DFT results

Crystal & Space group & Theory & Result & experimental value \\
\hline
Pd2TeO6 & P42/mnm & r2SCAN meta-GGA & shear elastic modulus 67.6 GPa; Young's modulus E 182 GPa; Poisson's ratio (μ) 0.35; crystal density 7.02 g/cm^3; incompressibility K 195 GPa; universal anisotropy 1.6 & - \\
BaPt4Bi12 & Im-3 & r2SCAN+rVV10 & shear elastic modulus 18.3 GPa; Young's modulus E 50.9 GPa; Poisson's ratio (μ) 0.39; crystal density 11.6 g/cm^3; incompressibility K 75.3 GPa; universal anisotropy 0.73 & - \\
Ta-Mn-Al compound Ta$_3$Mn$_4$Al & P4/mmm, No. 123 & r2SCAN meta-GGA & shear elastic modulus 97.2 GPa; Young's modulus E 246 GPa; Poisson's ratio (μ) 0.27; crystal density 11.2 g/cm^3; incompressibility K 173 GPa; universal anisotropy 0.11 & - \\
Bi2MgO6 & P321 & r2SCAN meta-GGA & shear elastic modulus 55 GPa; Young's modulus E 144 GPa & - \\
YNi$_2$InO$_7$ (yttrium nickel indium oxide) & Imma, No. 74 & r2SCAN+U & shear elastic modulus 116 GPa; Young's modulus E 294 GPa & - \\
YFe$_4$B (yttrium iron boride) & P6/mmm, No. 191 & r2SCAN meta-GGA & shear elastic modulus 88.1 GPa; Young's modulus E 221 GPa; Poisson's ratio (μ) 0.25; crystal density 6.81 g/cm^3; incompressibility K 149 GPa; universal anisotropy 0.02 & - \\
NiIrZn2 & Fm-3m & r2SCAN meta-GGA & shear elastic modulus 68.8 GPa; Young's modulus E 185 GPa; Poisson's ratio (μ) 0.35; crystal density 12.5 g/cm^3; incompressibility K 200 GPa; universal anisotropy 2.2 & - \\
Hf$_2$Co$_2$Ir$_2$ZnIn & P-4m2, No. 115 & r2SCAN meta-GGA & shear elastic modulus 74.4 GPa; Young's modulus E 196 GPa; Poisson's ratio (μ) 0.32; crystal density 13.9 g/cm^3; incompressibility K 183 GPa; universal anisotropy 0.94 & - \\
C$_{12}$H$_{14}$Cl$_2$I$_4$N$_2$Pb & P2$_1$/c, No. 14 & r2SCAN+rVV10 & shear elastic modulus 4.3 GPa; Young's modulus E 11.6 GPa; Poisson's ratio (μ) 0.34; crystal density 2.96 g/cm^3; incompressibility K 10.8 GPa; universal anisotropy 3.0 & - \\
Y$_{15}$Bi$_{16}$MoO$_{48}$ (yttrium bismuth molybdenum oxide) & R3, No. 146 & r2SCAN meta-GGA & shear elastic modulus 26 GPa; Young's modulus E 67 GPa & - \\
MgCr$_3$(SO$_4$)$_6$ & R3, No. 146 & r2SCAN+U & shear elastic modulus 40.6 GPa; Young's modulus E 98.9 GPa; Poisson's ratio (μ) 0.22; crystal density 2.95 g/cm^3; incompressibility K 58.6 GPa; universal anisotropy 0.45 & - \\
Ca$_2$Ru$_3$RhSi$_4$ (calcium ruthenium rhodium silicide) & P-4m2, No. 115 & r2SCAN meta-GGA & shear elastic modulus 76.8 GPa; Young's modulus E 192 GPa; Poisson's ratio (μ) 0.25; crystal density 5.92 g/cm^3; incompressibility K 124 GPa; universal anisotropy 0.38 & - \\
NbV$_2$P (niobium vanadium phosphide) & Cmcm, No. 63 & r2SCAN meta-GGA & shear elastic modulus 114 GPa; Young's modulus E 291 GPa; Poisson's ratio (μ) 0.27; crystal density 6.70 g/cm^3; incompressibility K 214 GPa; universal anisotropy 0.04 & - \\
Sc$_2$Ru$_5$SiB$_2$ & P4/mbm, No. 127 & r2SCAN meta-GGA & shear elastic modulus 114 GPa; Young's modulus E 295 GPa; Poisson's ratio (μ) 0.30; crystal density 8.39 g/cm^3; incompressibility K 240 GPa; universal anisotropy 0.06 & - \\
Sr-La-Rh compound Sr$_3$LaRh$_8$ & R3m, No. 160 & r2SCAN meta-GGA & shear elastic modulus 41.7 GPa; Young's modulus E 113 GPa; Poisson's ratio (μ) 0.35; crystal density 8.97 g/cm^3; incompressibility K 125 GPa; universal anisotropy 0.11 & - \\
Sc$_5$SbTe$_4$ & Immm, No. 71 & r2SCAN+rVV10 & shear elastic modulus 36.0 GPa; Young's modulus E 92.2 GPa; Poisson's ratio (μ) 0.28; crystal density 5.66 g/cm^3; incompressibility K 70.0 GPa; universal anisotropy 2.2 & - \\
Mg-Pd-Ag-Al compound MgPdAgAl & F-43m, No. 216 & r2SCAN meta-GGA & shear elastic modulus 44.1 GPa; Young's modulus E 117 GPa; Poisson's ratio (μ) 0.33; crystal density 7.00 g/cm^3; incompressibility K 114 GPa; universal anisotropy 1.5 & - \\
Ca$_{13}$Y$_6$F$_{43}$ (calcium yttrium fluoride) & R3, No. 146 & r2SCAN meta-GGA & shear elastic modulus 40.7 GPa; Young's modulus E 106 GPa; Poisson's ratio (μ) 0.31; crystal density 3.94 g/cm^3; incompressibility K 91.4 GPa; universal anisotropy 0.19 & - \\
NaGeNbO$_5$ & P2$_1$/c, No. 14 & r2SCAN+rVV10 & shear elastic modulus 45 GPa; Young's modulus E 115 GPa & - \\
Mg-Ni-Pd compound Mg$_4$Ni$_3$Pd & R-3m, No. 166 & r2SCAN meta-GGA & shear elastic modulus 47.8 GPa; Young's modulus E 123 GPa; Poisson's ratio (μ) 0.29; crystal density 5.53 g/cm^3; incompressibility K 97.9 GPa; universal anisotropy 1.7 & - \\
Sc-Pt-In compound Sc$_3$Pt$_4$In & R-3m, No. 166 & r2SCAN meta-GGA & shear elastic modulus 34.1 GPa; Young's modulus E 95.0 GPa; Poisson's ratio (μ) 0.39; crystal density 12.1 g/cm^3; incompressibility K 146 GPa; universal anisotropy 1.5 & - \\
CsSmZnTe$_3$ (cesium samarium zinc telluride) & Cmcm, No. 63 & r2SCAN+rVV10 & shear elastic modulus 13.6 GPa; Young's modulus E 33.8 GPa; Poisson's ratio (μ) 0.25; crystal density 5.56 g/cm^3; incompressibility K 20.8 GPa; universal anisotropy 1.7 & density 5.575 g/cm³ (orthorhombic, 153 K, calculated from X-ray cell) \\
γ-Mg$_{17}$Al$_{12}$ & - & r2SCAN meta-GGA & shear elastic modulus 27.1 GPa; Young's modulus E 69.6 GPa; Poisson's ratio (μ) 0.29; crystal density 2.14 g/cm^3; incompressibility K 54.3 GPa; universal anisotropy 0.35 & Young's modulus 75.8 GPa (β, β precipitate in AZ61 alloy, 4 mN load, nanoindentation) \\
PbZrO$_3$ (lead zirconium oxide) & Pba2, No. 32 & r2SCAN meta-GGA & shear elastic modulus 57.3 GPa; Young's modulus E 148 GPa; Poisson's ratio (μ) 0.30; crystal density 7.83 g/cm^3; incompressibility K 121 GPa; universal anisotropy 0.26 & PbZrO3 (Pbam): density 8.3 g/cm³; PbZrO3 (orthorhombic perovskite, Pbam): bulk modulus 154 GPa \\
BaCu$_2$P$_2$Se$_6$ & P-1, No. 2 & r2SCAN+rVV10 & shear elastic modulus 12.2 GPa; Young's modulus E 32.1 GPa; Poisson's ratio (μ) 0.31; crystal density 4.69 g/cm^3; incompressibility K 25.5 GPa; universal anisotropy 5.8 & - \\
TaO(AsO$_4$) & C2, No. 5 & r2SCAN meta-GGA & shear elastic modulus 76 GPa; Young's modulus E 171 GPa & - \\
MnFeAl12 & Amm2 & r2SCAN meta-GGA & shear elastic modulus 71 GPa; Young's modulus E 173 GPa & - \\
Sc$_3$P$_2$S & P-3m1, No. 164 & r2SCAN meta-GGA & shear elastic modulus 72.3 GPa; Young's modulus E 175 GPa; Poisson's ratio (μ) 0.21; crystal density 3.43 g/cm^3; incompressibility K 101 GPa; universal anisotropy 0.25 & - \\
K$_4$CdP$_2$ (potassium cadmium phosphide) & R-3m, No. 166 & r2SCAN+rVV10 & shear elastic modulus 8.8 GPa; Young's modulus E 22.9 GPa; Poisson's ratio (μ) 0.30; crystal density 2.22 g/cm^3; incompressibility K 18.6 GPa; universal anisotropy 1.2 & - \\
NbSe$_2$Br$_2$ & C2/m, No. 12 & r2SCAN+rVV10 & shear elastic modulus 16.0 GPa; Young's modulus E 40.2 GPa; Poisson's ratio (μ) 0.26; crystal density 5.30 g/cm^3; incompressibility K 22.0 GPa; universal anisotropy 4.3 & - \\
Mg-Pd-Pt compound Mg$_2$Pd$_3$Pt & Cmmm, No. 65 & r2SCAN meta-GGA & shear elastic modulus 50.3 GPa; Young's modulus E 135 GPa; Poisson's ratio (μ) 0.34; crystal density 10.1 g/cm^3; incompressibility K 138 GPa; universal anisotropy 1.2 & - \\
ScRhIrZn & Pmmm & r2SCAN meta-GGA & shear elastic modulus 74.0 GPa; Young's modulus E 196 GPa; Poisson's ratio (μ) 0.32; crystal density 11.4 g/cm^3; incompressibility K 184 GPa; universal anisotropy 0.39 & - \\